{"formula": "CaGe", "sg": "Pnma", "case": "spin-orbit: if heavy", "xc": "anisotropic Eliashberg theory in r2SCAN", "r2SCAN superconducting critical temperature from the anisotropic Eliashberg equations with any spin–orbit coupling (SOC) correction applied [K]": 0.0}